{"formula": "RuOs2Al2Ge3", "sg": "P-4n2", "xc": "HSE", "magnetic moment [μB per formula unit]": 0.00}
{"formula": "Co₃GaB", "sg": "#221", "xc": "r²SCAN", "magnetic moment [μB per formula unit]": 0.00}